Calculated properties

Formula  Symmetry  Theory  Remark  Result
CdLiI3  P3m1, trigonal  r²SCAN+rVV10  -  exfoliation energy 15.9 meV/Å²
1T-SiTe2  P-3m1  r²SCAN+D4  -  exfoliation energy 15.7 meV/Å²; depth of a free layer's highest filled level below the vacuum's 5.04 eV; net moment of a free layer 0 μB per nm²; computed excess of a free layer's band gap over the crystal's 0.00 eV; step in the vacuum level across a free layer 0.00 eV
BiSbTe3  R3m, rhombohedral  r²SCAN+rVV10  -  exfoliation energy 19.4 meV/Å²; exfoliation energy without the dispersion term 5.2 meV/Å²
SiTe  R3m, rhombohedral  r²SCAN+D4  -  exfoliation energy 22.8 meV/Å²; exfoliation energy without the dispersion term 11.1 meV/Å²
Tb2O2ICl  P4mm, tetragonal  optB86b-vdW  4f levels left out  exfoliation energy 21.4 meV/Å²; depth of a free layer's highest filled level below the vacuum's 6.28 eV; computed excess of a free layer's least direct gap over its band gap 0.19 eV; computed excess of a free layer's band gap over the crystal's 0.03 eV; step in the vacuum level across a free layer 0.05 eV
GdIBrCl  P-1, triclinic  r²SCAN+rVV10  -  exfoliation energy 9.6 meV/Å²
EuOBr  P4/nmm, tetragonal  r²SCAN+rVV10  -  exfoliation energy 19.1 meV/Å²
3R-NbSe2  R3m, rhombohedral  optB86b-vdW  -  exfoliation energy 28.0 meV/Å²
Y4Ca3Te5Br8  C2/m, monoclinic  r²SCAN+rVV10  -  exfoliation energy 11.4 meV/Å²
2H-WSeS  -  r²SCAN+D4  -  exfoliation energy 21.8 meV/Å²
CaI2  P-3m1, trigonal  vdW-DF3-opt2  -  exfoliation energy 12.2 meV/Å²; depth of a free layer's highest filled level below the vacuum's 6.79 eV; net moment of a free layer 0 μB per nm²; computed excess of a free layer's least direct gap over its band gap 0.64 eV; computed excess of a free layer's band gap over the crystal's 0.42 eV
LuOCl  R-3m  r²SCAN+rVV10  -  exfoliation energy 13.8 meV/Å²
NaAg2TaTe4  I-42m  r²SCAN+rVV10  -  exfoliation energy 18.3 meV/Å²
Sn2P2Se6  R-3  optB86b-vdW  -  exfoliation energy 18.5 meV/Å²
Na2Mg(SO3)2·2H2O  P-1, triclinic  r²SCAN+rVV10  -  exfoliation energy 32.7 meV/Å²; depth of a free layer's highest filled level below the vacuum's 5.80 eV; net moment of a free layer 0 μB per nm²; computed excess of a free layer's least direct gap over its band gap 0.03 eV; computed excess of a free layer's band gap over the crystal's -0.48 eV
Al2Mg2Se5  P-3m1, trigonal  r²SCAN+rVV10  -  exfoliation energy 14.5 meV/Å²
ZrGeTe  P4/nmm  r²SCAN+rVV10  -  exfoliation energy 28.8 meV/Å²
alpha-TiNI  -  r²SCAN+D4  -  exfoliation energy 12.8 meV/Å²
LaIrI  P-3m1  r²SCAN+rVV10  -  exfoliation energy 13.6 meV/Å²
MoK2Te4  I-42m, tetragonal  PBE  -  exfoliation energy 5.5 meV/Å²
AlAsO3  R-3, rhombohedral  r²SCAN+rVV10  -  exfoliation energy 15.5 meV/Å²
TlPb2BiO4  P4/nmm  r²SCAN+rVV10  -  exfoliation energy 21.9 meV/Å²
Y2Te3  R-3m, rhombohedral  r²SCAN+rVV10  -  exfoliation energy 15.9 meV/Å²
Bi2Ge2Te5  P3m1, trigonal  r²SCAN+D4  -  exfoliation energy 16.1 meV/Å²